First-principles data

Within r2SCAN+rVV10, the (102) face of ZnSnAs2 (zinc tin arsenide) (P-42c) (remark: may be polar) is found to have a specific surface energy of 0.86 J m⁻².

Within r2SCAN+U+rVV10, CdI2-type VI2 (10-13) (terminated by I over I, V and I) is found to have a specific surface energy of 0.33 J m⁻².

The (0001) surface of KBS2 (R-3c) was studied in r²SCAN, where its specific surface energy equals 0.20 J m⁻².

The (311) face of FeCo6 intermetallic (C2/m) was studied in r²SCAN, where its specific surface energy equals 2.50 J m⁻².

Within r²SCAN, the (021) surface of YB2C4 (Cmmm) is found to have a specific surface energy of 1.70 J m⁻².

Within r²SCAN, the (110) surface of Ba2PtHfO6 (Fm-3m) (ending in half a plane of O over Ba2PtHfO2) is found to have a specific surface energy of 1.67 J m⁻².

Within r²SCAN, the (21-31) surface of UFeGa (P-62m) is found to have a specific surface energy of 1.49 J m⁻².

The (100) surface of YTh3N (Pm-3m) was studied in r²SCAN, where its specific surface energy equals 1.12 J m⁻².

Within r²SCAN, ordered Ba0.5Sr0.5PbO3 (010) (Pmn21) is found to have a specific surface energy of 0.96 J m⁻².

The (031) face of La3ZnO (lanthanum zinc oxide) (Imma) was studied in r²SCAN (remark: perhaps lowered by a distortion), where its specific surface energy equals 0.91 J m⁻².

Within HSE, scheelite-type ScVO4 (001) (I41/a) (7.9-Å-thick slab) is found to have a specific surface energy of 0.52 J m⁻².

Within r²SCAN, the (100) face of YPtGa intermetallic (Pnma) (terminated by Y over Ga) is found to have a specific surface energy of 1.45 J m⁻².